Calculated properties

Crystal & Space group & Theory & Result \\
\hline
ZrPd5Sb & P4/mmm & r2SCAN & resistivity × MFP, worst axis 63.0 ×10⁻¹⁶ Ω m² \\
hexagonal Eu2Co12P7 & P-6, No. 174 & r2SCAN & resistivity × MFP, worst axis 72.7 ×10⁻¹⁶ Ω m²; degree of spin polarization of the current 47 % \\
tetragonal Sn3As2P & I4/mmm, No. 139 & r2SCAN & resistivity × MFP, worst axis 10.3 ×10⁻¹⁶ Ω m² \\
Sc2ZrRu5Si2 & P4/mbm & r2SCAN & resistivity × MFP, worst axis 17.3 ×10⁻¹⁶ Ω m² \\
tetragonal CaYMg & P4/nmm, No. 129 & r2SCAN & resistivity × MFP, worst axis 206 ×10⁻¹⁶ Ω m² \\
tetragonal SrCuAl3 & I4mm, No. 107 & r2SCAN & resistivity × MFP, worst axis 14.5 ×10⁻¹⁶ Ω m² \\
orthorhombic Hf3Ti2Zn3 & Immm, No. 71 & r2SCAN & resistivity × MFP, worst axis 76.7 ×10⁻¹⁶ Ω m²; degree of spin polarization of the current 10 % \\
orthorhombic MoNiGe & Pnma, No. 62 & r2SCAN & resistivity × MFP, worst axis 49.9 ×10⁻¹⁶ Ω m² \\
orthorhombic LaTa4N6 & Cmcm, No. 63 & r2SCAN & resistivity × MFP, worst axis 125 ×10⁻¹⁶ Ω m² \\
orthorhombic Fe5Pt6Al & Cmmm, No. 65 & r2SCAN & resistivity × MFP, worst axis 14.4 ×10⁻¹⁶ Ω m²; degree of spin polarization of the current 64 % \\
tetragonal Ti5Rh4Zn & P4/mmm, No. 123 & r2SCAN & resistivity × MFP, worst axis 21.2 ×10⁻¹⁶ Ω m² \\
tetragonal SrAgIn6 & P4/mmm, No. 123 & r2SCAN & resistivity × MFP, worst axis 31.6 ×10⁻¹⁶ Ω m² \\
orthorhombic Sc2B3C2 & Cmmm, No. 65 & r2SCAN & resistivity × MFP, worst axis 15.4 ×10⁻¹⁶ Ω m² \\
HfV2H4 & I41/a & r2SCAN & resistivity × MFP, worst axis 17.9 ×10⁻¹⁶ Ω m² \\
orthorhombic LiSmGe2 & Pnma, No. 62 & r2SCAN & resistivity × MFP, worst axis 44.1 ×10⁻¹⁶ Ω m² \\
tetragonal Ti5Si2Te & I4/mcm, No. 140 & r2SCAN & resistivity × MFP, worst axis 22.1 ×10⁻¹⁶ Ω m² \\
tetragonal Ti2InGa & P4/mmm, No. 123 & r2SCAN & resistivity × MFP, worst axis 14.3 ×10⁻¹⁶ Ω m² \\
Mg4RhGa & C2/c & r2SCAN & resistivity × MFP, worst axis 28.3 ×10⁻¹⁶ Ω m² \\
tetragonal Sc2ZrZn5 & I4/mmm, No. 139 & r2SCAN & resistivity × MFP, worst axis 24.8 ×10⁻¹⁶ Ω m²; degree of spin polarization of the current -16 % \\
orthorhombic Cu3Al & Immm, No. 71 & r2SCAN & resistivity × MFP, worst axis 7.64 ×10⁻¹⁶ Ω m² \\
Rh2FeIn & P4/mmm & r2SCAN & resistivity × MFP, worst axis 26.5 ×10⁻¹⁶ Ω m² \\
Zn3Al5 & P4/mmm & r2SCAN & resistivity × MFP, worst axis 8.44 ×10⁻¹⁶ Ω m² \\
tetragonal Mg2TiPt9 & P4/mmm, No. 123 & r2SCAN & resistivity × MFP, worst axis 12.2 ×10⁻¹⁶ Ω m² \\
orthorhombic CaFe2PN & Cmcm, No. 63 & r2SCAN & resistivity × MFP, worst axis 294 ×10⁻¹⁶ Ω m² \\
Bi3S4 & C2/m & r2SCAN+rVV10 & resistivity × MFP, worst axis 115 ×10⁻¹⁶ Ω m² \\
La8CoRh2 & C2/m & r2SCAN & resistivity × MFP, worst axis 32.5 ×10⁻¹⁶ Ω m²; degree of spin polarization of the current -24 % \\
Sc6AsSe5 & C2/m & r2SCAN & resistivity × MFP, worst axis 24.3 ×10⁻¹⁶ Ω m² \\
tetragonal V4GaAl & P4/mmm, No. 123 & r2SCAN & resistivity × MFP, worst axis 78.3 ×10⁻¹⁶ Ω m² \\
hexagonal Ba2Sr3Al6 & P-6m2, No. 187 & r2SCAN & resistivity × MFP, worst axis 33.7 ×10⁻¹⁶ Ω m²; degree of spin polarization of the current 4 % \\
TlCuSnTe3 & P21/m & r2SCAN+rVV10 & resistivity × MFP, worst axis 75.0 ×10⁻¹⁶ Ω m² \\
tetragonal PdAuZn & I4mm, No. 107 & r2SCAN & resistivity × MFP, worst axis 10.5 ×10⁻¹⁶ Ω m² \\
orthorhombic Hf3Cu8 & Pnma, No. 62 & r2SCAN & resistivity × MFP, worst axis 31.9 ×10⁻¹⁶ Ω m² \\